NiScSi (Pnma) / DFT (r2SCAN) / shear modulus 79 GPa / modulus of elasticity in tension 200 GPa
AlKSi3O8 (P-1) / DFT (r2SCAN) / shear modulus 30.8 GPa / modulus of elasticity in tension 79.7 GPa / Poisson's ratio σ 0.29 / crystallographic density Dx 2.54 g/cm3 / K 59.3 GPa / A^U 2.5; vs expt.: shear modulus = 28.1 GPa (microcline, 298 K, Voigt-Reuss-Hill average), density = 2.6 g/cm³ (microcline, printed as specific gravity), bulk modulus = 60 GPa (microcline, single crystal, high-pressure X-ray diffraction); AlKSi3O8 (K-feldspar): Poisson's ratio = 0.289; AlKSi3O8 (orthoclase, C2/m): Young's modulus = 63 GPa
AlPt7Ca2As3 (I-4m2) / DFT (r2SCAN) / shear modulus 44.8 GPa / modulus of elasticity in tension 122 GPa / Poisson's ratio σ 0.36 / crystallographic density Dx 12.1 g/cm3 / K 146 GPa / A^U 0.13
CuK2Cs4Si2O8 (P42/mnm) / DFT (r2SCAN) / shear modulus 16.5 GPa / modulus of elasticity in tension 43.7 GPa / Poisson's ratio σ 0.32 / crystallographic density Dx 4.26 g/cm3 / K 41.1 GPa / A^U 1.5